Calculated properties

| Formula | Symmetry | Theory | Volume of the conventional unit cell (Z = 4) [Å³] |
|---|---|---|---|
| orthorhombic CsAu2P | Cmcm | r2SCAN meta-GGA | 505.5 |